Computed values

Formula & Space group & Case & Theory & Static permittivity, as AMSET was given it & Polar phonon's effective energy [meV] \\
\hline
Cu2MgSnTe4 & I-42m & temperature: 900, bands: hse06, carriers: electrons, doping: 19 & phonons at Γ and the response to a field (r2SCAN+rVV10) & 13.5 & 24 \\
IrGaSi & Aea2 & temperature: 900, bands: hse06, carriers: electrons, doping: 19 & phonons at Γ and the response to a field (r2SCAN) & 34.2 & 35 \\
ordered GaAs0.75P0.25 & P-43m & - & phonons at Γ and the response to a field (r2SCAN) & 12.9 & 39 \\